NaCl-type cadmium telluride; rev-vdW-DF2; conventional cell volume (Z = 4) 223.9 Å³
CuOScTe in No. 129; DFT (r2SCAN); conventional cell volume 134.5 Å³; number of formula units Z 2
AlMnRuZr in No. 216; DFT (LDA); conventional cell volume 229.0 Å³; number of formula units Z 4
GeLa2Pt2Si3 in No. 38; DFT-PBEsol; conventional cell volume 312.5 Å³; number of formula units Z 2; volume per atom 19.53 Å³
W2MoReS8 in Pmm2; GFN1-xTB (tight binding) (remark: doubtful: it relaxed to a cell whose proportions differ from the given one's by over 8%); conventional cell volume 206.9 Å³; number of formula units Z 1
AuCuSb in No. 216; DFT (r2SCAN); conventional cell volume (Z = 4) 233.0 Å³
N2Sb3Sr7 in No. 139; r²SCAN+rVV10; conventional cell volume 708.5 Å³; number of formula units Z 2; volume per atom 29.52 Å³
B2AsSb in R3m; PBEsol+D3; conventional cell volume (hexagonal axes) 185.5 Å³; number of atoms in the cell 12
NaO2Ta in No. 160; DFT-PBEsol; conventional cell volume (hexagonal axes, Z = 3) 131.1 Å³
AlBa2O6Sb in No. 225; r²SCANh; conventional cell volume 502.0 Å³; number of atoms in the cell 40
K2NbO6Ta in No. 123; MACE-MPA-0+D3(BJ) (machine-learned potential); conventional cell volume 130.0 Å³; number of formula units Z 1
Ag3AlSn2Sr6 in No. 5; DFT-PBEsol; conventional cell volume 764.0 Å³; number of atoms in the cell 24
Ga3Ni2RhZr3 in No. 189; DFT-PBEsol; conventional cell volume 141.7 Å³; number of atoms in the cell 9
In3Al2N5 in Imm2; DFT-PBEsol; conventional cell volume 265.1 Å³; number of formula units Z 2; volume per atom 13.26 Å³
InTc2Zr3 in No. 123; r²SCAN+rVV10; conventional cell volume (Z = 1) 114.2 Å³
CdGaLiSe4Zn in No. 82; PET-OMat-S (machine-learned potential); conventional cell volume (Z = 2) 404.5 Å³; volume per atom 25.28 Å³
c-boron arsenide; DFT-PBEsol; conventional cell volume (Z = 4) 109.1 Å³
ZrHfSe4 in P2/m; vdW-DF-C09; conventional cell volume 146.8 Å³; number of formula units Z 1; volume per atom 24.46 Å³
FeCoPtNi in Pmmm; DFT-PBEsol; conventional cell volume 47.63 Å³; number of formula units Z 1
FeV2O6 in P42/mnm; DFT (r2SCAN); conventional cell volume (18 atoms) 177.1 Å³
gold(III) phosphate in No. 15; DFT (r2SCAN); conventional cell volume (24 atoms) 340.1 Å³; volume per atom 14.17 Å³
AlB3N4 in No. 215; revPBE; conventional cell volume (8 atoms) 56.75 Å³
ThZrTiO6 in Cm; SevenNet-0 (machine-learned potential); conventional cell volume (Z = 2) 255.0 Å³
cubic Li3Bi in Fm-3m; DFT (r2SCAN); conventional cell volume 299.0 Å³; number of atoms in the cell 16; volume per atom 18.69 Å³
Mo3NbTc3 in No. 187; r²SCAN+rVV10; conventional cell volume (Z = 1) 109.5 Å³
BrCl2Cu3Te6 in No. 1; hybrid DFT (HSE06); conventional cell volume 324.7 Å³; number of formula units Z 1
AmCMo2Si2 in No. 123; DFT (r2SCAN); conventional cell volume (Z = 1) 94.86 Å³
Ga2MgN8P2Zn3 in No. 1; hybrid DFT (HSE06); conventional cell volume (16 atoms) 171.4 Å³; volume per atom 10.71 Å³
Ge3MnNi4Y2 in No. 115; DFT (r2SCAN); conventional cell volume (Z = 1) 157.9 Å³
sodium yttrium sulfide in No. 166; MACE-MPA-0+D3(BJ) (machine-learned potential); conventional cell volume (hexagonal axes) 263.9 Å³; number of formula units Z 3; volume per atom 21.99 Å³
Cd2SeTe in I-42d; hybrid DFT (HSE06); conventional cell volume 512.4 Å³; number of atoms in the cell 16
CdInPSe4 in No. 82; r²SCAN+rVV10; conventional cell volume 369.7 Å³; number of atoms in the cell 14